InLa2N4Sc (P4/mmm) | PET-MAD-S 1.6 (machine-learned potential) | lowest ω_opt(Γ) (< 0 if imaginary): -310.3 cm^-1
Ba2PdCuP2 (P-6m2) | PET-OMat-S (machine-learned potential) | lowest ω_opt(Γ) (< 0 if imaginary): 63.84 cm^-1
α-VIr (Cmmm) | PET-OMat-S (machine-learned potential) | lowest ω_opt(Γ) (< 0 if imaginary): 105.2 cm^-1
Ca4F4SeTe (Cmmm) | optPBE-vdW | lowest ω_opt(Γ) (< 0 if imaginary): 76.18 cm^-1